Calculated properties

the study of a defect (r2SCAN+rVV10, against HSE06's band edges, with one trapped carrier's self-interaction removed) predicts that magnesium-site indium in NiAs-type magnesium telluride (P6_3/mmc) has a defect formation energy for a midgap Fermi level, minimized over the allowed atomic chemical potentials of 0.49 eV. LAK gives NbMoB (Cmcm) a near-Fermi-level density of states (DOS, window half-width ≈ 0.2 eV) of 0.356 states/eV per atom.